intermetallic Ta6AlGa (Pm-3); HSE; density of states within about 0.2 eV of the Fermi level 1.105 states/eV per atom
MgIrPtZn (F-43m); r²SCAN; density of states within about 0.2 eV of the Fermi level 0.264 states/eV per atom; mean Fermi velocity 9.527 10⁵ m/s; Drude plasma energy (mean over directions) 6.669 eV; resistivity times mean free path, ρλ (mean over directions) 10.87 10⁻¹⁶ Ω m²
CuSbTe (Pmn21), keeping the NiSbTe lattice; r²SCAN; density of states within about 0.2 eV of the Fermi level 0.377 states/eV per atom; Drude plasma energy (mean over directions) 4.388 eV; resistivity times mean free path, ρλ (mean over directions) 17.65 10⁻¹⁶ Ω m²
BaSi (barium silicide) (Cmcm); HSE; density of states within about 0.2 eV of the Fermi level 0.169 states/eV per atom
WTi3C4 (Amm2); HSE; density of states within about 0.2 eV of the Fermi level 0.308 states/eV per atom
intermetallic Hf3In2Al (P4/mmm); AM05; density of states within about 0.2 eV of the Fermi level 0.688 states/eV per atom
VCu2Ge (vanadium copper germanide) (I4/mmm), +2% [110] uniaxial strain; r²SCAN; density of states within about 0.2 eV of the Fermi level 0.803 states/eV per atom; mean Fermi velocity 3.590 10⁵ m/s; energy relative to the unstrained cell 3.595 meV/atom; uniaxial stress, positive in tension 4.511 GPa
intermetallic RuPt2Al4 (R-3m), +2% [0001] uniaxial strain; HSE12s+SOC; density of states within about 0.2 eV of the Fermi level 0.212 states/eV per atom; energy relative to the unstrained cell 4.529 meV/atom; uniaxial stress, positive in tension 4.836 GPa